Calculated properties

compound  space group  system  functional  result
ordered W0.5Mo0.5Pt2  #123  -  OFR2  D(E) averaged from about 0.2 eV below to about 0.2 eV above EF 0.697 states/eV per atom
Co4ZrTaSi4  Cmmm  +0.8% biaxial strain in the (001) plane  r2SCAN  D(E) averaged from about 0.2 eV below to about 0.2 eV above EF 0.411 states/eV per atom; total energy per atom referenced to zero strain 2.368 meV atom⁻¹; average in-plane stress (tensile positive) 3.657 GPa